formula  symmetry  system  method  result
IrAgIn4  I4/mcm  -  DFT-r2SCAN  avg. Bader charge (Ir) -1.24 e; avg. Bader charge (Ag) -0.22 e; avg. Bader charge (In) 0.37 e
Ag2GaAlO4  P-3m1  F on O's site, site 2d at 1/3 2/3 0.08  DFT-HSE06  charge-state transition level (+/0) referenced to the VBM 2.37 eV; donor ionization energy (+/0) 0.06 eV